Simulation summary

Within r2SCAN, ScAuBaS3 (P2_1/m, #11) is found to have a single-crystal elastic constant C46 of 1.5 GPa.